First-principles data

| Compound | Space group | System | Functional | Remark | Result |
|---|---|---|---|---|---|
| SrCaPt4Sb4 | No. 99 | under biaxial strain of +4.5% in the (001) plane | HSE | doubtful | N(E) within ~0.2 eV of EF 0.429 states/eV per atom |
| NbGe | - | (001)-cut slab, thickness ≈ 10 Å, Ti substituted for the outermost Nb | HSE | - | N(E) within ~0.2 eV of EF 0.400 states/eV per atom |
| Zr2PdAl3 | No. 166 | - | r²SCAN | - | N(E) within ~0.2 eV of EF 0.884 states/eV per atom; Drude plasma energy ħω_p averaged over directions 3.360 eV; bare in-plane plasma frequency ωp,ab 3.082 eV; c-axis Drude plasma frequency 3.855 eV; orientation-averaged ρλ product 17.20 10⁻¹⁶ Ω m²; bulk resistivity × MFP, c direction 11.90 10⁻¹⁶ Ω m² |
| Si5C3 | Amm2 | at 12 GPa | HSE | - | N(E) within ~0.2 eV of EF 0.238 states/eV per atom |